DFT results

compound; symmetry; case; functional; remark; ΔH_soln (at solute saturation) [eV]; solute relaxation volume [Å³ per solute atom]; E_bind of the solute with its most strongly bound neighboring vacancy [eV]
ThSi2-type YSi2; I41/amd; dilute In solute; r2SCAN; it replaces Si; 0.63; 12.0; 0.52